{"formula": "LuNi₂ Laves phase", "xc": "r²SCAN", "cell volume (Z = 8) [Å³]": 345.1}
{"formula": "Ta3C", "sg": "R-3c", "xc": "r²SCAN", "cell volume (hexagonal axes, Z = 6) [Å³]": 362.6}
{"formula": "Nb₅Ni₄As₄", "sg": "I4/m, no. 87", "xc": "r²SCAN", "volume of the conventional unit cell [Å³]": 376.5, "number of formula units Z": 2, "volume per atom [Å³]": 14.48}
{"formula": "CdZnSSe", "sg": "P6₃mc, no. 186", "xc": "r²SCAN", "unit cell volume (8 atoms) [Å³]": 192.3}
{"formula": "Ta₂Cr₃Fe", "sg": "R-3m, no. 166", "xc": "r²SCAN", "unit cell volume (hexagonal axes) [Å³]": 245.0, "number of atoms in the cell": 18, "volume per atom [Å³]": 13.61}
{"formula": "Rh₃Ga₂S₂", "sg": "R-3m, no. 166", "xc": "HSE06", "unit cell volume (hexagonal axes, Z = 3) [Å³]": 331.8}
{"formula": "LaNi4Sb12", "sg": "Im-3", "xc": "r²SCAN", "unit cell volume (Z = 2) [Å³]": 799.0, "volume per atom [Å³]": 23.50}
{"formula": "ScIrZnGa", "sg": "F-43m", "xc": "r²SCAN", "unit cell volume (16 atoms) [Å³]": 247.8}
{"formula": "RhNb2O7", "sg": "P1", "xc": "r2SCAN+rVV10", "unit cell volume (30 atoms) [Å³]": 403.8}
{"formula": "HfV₂In₄", "sg": "I4/mmm, no. 139", "xc": "GGA-PBEsol", "conventional cell volume (Z = 2) [Å³]": 263.4}
{"formula": "Zn₃S₂Se", "sg": "P3m1, no. 156", "xc": "GGA-PBEsol", "conventional cell volume [Å³]": 121.6, "number of atoms in the cell": 6}
{"formula": "Li₂VNbO₆", "sg": "Fm-3m, no. 225", "xc": "PET-OMat-S (machine-learned potential)", "unit-cell volume (40 atoms) [Å³]": 461.6, "volume per atom [Å³]": 11.54}